Simulation summary

## Zr5RuRh4 in P4/mmm
DFT-r2SCAN results
unscreened Drude plasma energy: 5.56 eV
minimum principal-axis bare plasma energy ħω_p,min: 5.32 eV
ħω of the lowest plasmon: 11.40 eV
−Re(ε)/Im(ε) at a wavelength of 633 nm: 0.11
solar absorptance of an opaque sample: 41 %
T_vis of a 10 nm film: 38 %

## Ga2InTi3 in P4/mmm, No. 123
DFT-r2SCAN results
unscreened Drude plasma energy: 4.24 eV
minimum principal-axis bare plasma energy ħω_p,min: 2.41 eV
ħω of the lowest plasmon: 14.86 eV
solar absorptance of an opaque sample: 47 %
T_vis of a 10 nm film: 27 %
bandwidth of hyperbolic dispersion: 0.00 eV